BiMnRhSe4 [P2/c, no. 13] by r2SCAN+rVV10 => maximum on-site magnetic moment 4.28 Bohr magnetons, volume magnetization μ0M 0.00 T, magnitude of the spin polarisation of the Fermi-level density of states 0.00 %, energetic preference for ferromagnetism over the lowest-lying alternative ordering -24 meV per magnetic atom
MnNi2 [I4_1/amd, no. 141] by r²SCAN (remark: the magnetic order is undecided) => maximum on-site magnetic moment 3.56 Bohr magnetons, volume magnetization μ0M 1.65 T, magnitude of the spin polarisation of the Fermi-level density of states 35 %, energetic preference for ferromagnetism over the lowest-lying alternative ordering 2 meV per magnetic atom
Fe3RuAl8 [P42/mnm] by r²SCAN => maximum on-site magnetic moment 0.85 Bohr magnetons, volume magnetization μ0M 0.00 T, magnitude of the spin polarisation of the Fermi-level density of states 0.00 %, energetic preference for ferromagnetism over the lowest-lying alternative ordering -13 meV per magnetic atom
Zr2TcCo [Fm-3m, no. 225] by r²SCAN => maximum on-site magnetic moment 1.37 Bohr magnetons, volume magnetization μ0M 0.00 T, magnitude of the spin polarisation of the Fermi-level density of states 0.00 %, energetic preference for ferromagnetism over the lowest-lying alternative ordering -62 meV per magnetic atom
Sc7N [P-3m1] by r²SCAN (remark: the magnetic order is undecided) => maximum on-site magnetic moment 0.56 Bohr magnetons, volume magnetization μ0M 0.23 T, magnitude of the spin polarisation of the Fermi-level density of states 21 %, energetic preference for ferromagnetism over the lowest-lying alternative ordering -1 meV per magnetic atom
CoInSn2 [Cmcm, no. 63] by r²SCAN => maximum on-site magnetic moment 0.89 Bohr magnetons, volume magnetization μ0M 0.00 T, magnitude of the spin polarisation of the Fermi-level density of states 0.00 %, energetic preference for ferromagnetism over the lowest-lying alternative ordering -20 meV per magnetic atom
Sr2CrRuO6 [Fm-3m, no. 225] by r²SCAN => maximum on-site magnetic moment 2.14 Bohr magnetons, volume magnetization μ0M 0.00 T, energetic preference for ferromagnetism over the lowest-lying alternative ordering -809.3 meV per magnetic atom
Sc5Zr2N8 [Immm, no. 71] by r²SCAN (remark: the magnetic order is undecided) => maximum on-site magnetic moment 0.24 Bohr magnetons, volume magnetization μ0M 0.06 T, magnitude of the spin polarisation of the Fermi-level density of states 90 %, energetic preference for ferromagnetism over the lowest-lying alternative ordering 2 meV per magnetic atom
V2WO7 [P2_1, no. 4] by r2SCAN+U+rVV10 => maximum on-site magnetic moment 0.87 Bohr magnetons, volume magnetization μ0M 0.22 T, energetic preference for ferromagnetism over the lowest-lying alternative ordering 3 meV per magnetic atom
Fe3Co7 [P4/mmm, no. 123] by r²SCAN => maximum on-site magnetic moment 3.06 Bohr magnetons, volume magnetization μ0M 2.27 T, magnitude of the spin polarisation of the Fermi-level density of states 50 %, energetic preference for ferromagnetism over the lowest-lying alternative ordering 122 meV per magnetic atom; vs expt.: Fe3Co7 (Im-3m): saturation magnetisation 1.933 T (298 K)
ScTc [Pm-3m] by r²SCAN (remark: the magnetic order is undecided) => maximum on-site magnetic moment 0.26 Bohr magnetons, volume magnetization μ0M 0.00 T, magnitude of the spin polarisation of the Fermi-level density of states 0.00 %, energetic preference for ferromagnetism over the lowest-lying alternative ordering -4 meV per magnetic atom
Y2Mo2O7 [Fd-3m, no. 227] by r²SCAN => maximum on-site magnetic moment 1.14 Bohr magnetons, volume magnetization μ0M 0.34 T, magnitude of the spin polarisation of the Fermi-level density of states 100 %, energetic preference for ferromagnetism over the lowest-lying alternative ordering 30 meV per magnetic atom
Fe2Co4IrPt8Al [P4/mmm, no. 123] by r²SCAN (remark: the magnetic order is undecided) => maximum on-site magnetic moment 3.41 Bohr magnetons, volume magnetization μ0M 0.00 T, magnitude of the spin polarisation of the Fermi-level density of states 0.00 %, energetic preference for ferromagnetism over the lowest-lying alternative ordering -1 meV per magnetic atom
Sc5C3As [Pnnm] by r²SCAN (remark: the magnetic order is undecided) => maximum on-site magnetic moment 0.17 Bohr magnetons, volume magnetization μ0M 0.03 T, magnitude of the spin polarisation of the Fermi-level density of states 31 %
FeMo2O4 [I4_1/amd, no. 141] by r2SCAN+U => maximum on-site magnetic moment 3.37 Bohr magnetons, volume magnetization μ0M 0.00 T, energetic preference for ferromagnetism over the lowest-lying alternative ordering -167 meV per magnetic atom
Mn3Ir5Al4 [P4mm, no. 99] by r²SCAN => maximum on-site magnetic moment 3.73 Bohr magnetons, volume magnetization μ0M 0.00 T, magnitude of the spin polarisation of the Fermi-level density of states 0.00 %, energetic preference for ferromagnetism over the lowest-lying alternative ordering -110.3 meV per magnetic atom
inverse spinel nickel gallium oxide [Imma, no. 74] by r²SCAN => maximum on-site magnetic moment 1.63 Bohr magnetons, volume magnetization μ0M 0.00 T, energetic preference for ferromagnetism over the lowest-lying alternative ordering -10 meV per magnetic atom
Th4AuBi2As [P4/mmm, no. 123] by r2SCAN+rVV10 => maximum on-site magnetic moment 0.25 Bohr magnetons, volume magnetization μ0M 0.00 T, magnitude of the spin polarisation of the Fermi-level density of states 0.00 %, energetic preference for ferromagnetism over the lowest-lying alternative ordering -13 meV per magnetic atom
SrNi3 [R-3m, no. 166] by r²SCAN (remark: the magnetic order is undecided) => maximum on-site magnetic moment 0.55 Bohr magnetons, volume magnetization μ0M 0.20 T, magnitude of the spin polarisation of the Fermi-level density of states 58 %, energetic preference for ferromagnetism over the lowest-lying alternative ordering 1 meV per magnetic atom
NbV3Se8 [P-6m2] by r2SCAN+rVV10 (remark: the magnetic order is undecided) => maximum on-site magnetic moment 1.08 Bohr magnetons, volume magnetization μ0M 0.09 T, magnitude of the spin polarisation of the Fermi-level density of states 27 %, energetic preference for ferromagnetism over the lowest-lying alternative ordering -1 meV per magnetic atom
MgCo3Ge2 [P6/mmm] by r²SCAN => maximum on-site magnetic moment 1.13 Bohr magnetons, volume magnetization μ0M 0.00 T, magnitude of the spin polarisation of the Fermi-level density of states 0.00 %, energetic preference for ferromagnetism over the lowest-lying alternative ordering -29 meV per magnetic atom
NiVSi2O7 [P1, no. 1] by r2SCAN+U => maximum on-site magnetic moment 1.71 Bohr magnetons, volume magnetization μ0M 0.00 T, energetic preference for ferromagnetism over the lowest-lying alternative ordering -2 meV per magnetic atom
Ti2Nb7MoTe12S4 [P-6m2, no. 187] by r²SCAN (remark: the magnetic order is undecided) => maximum on-site magnetic moment 0.90 Bohr magnetons, volume magnetization μ0M 0.05 T, magnitude of the spin polarisation of the Fermi-level density of states 46 %, energetic preference for ferromagnetism over the lowest-lying alternative ordering 0.0 meV per magnetic atom
MnCuGa [P6_3/mmc, no. 194] by r²SCAN => maximum on-site magnetic moment 3.85 Bohr magnetons, volume magnetization μ0M 0.00 T, magnitude of the spin polarisation of the Fermi-level density of states 0.00 %, energetic preference for ferromagnetism over the lowest-lying alternative ordering -34 meV per magnetic atom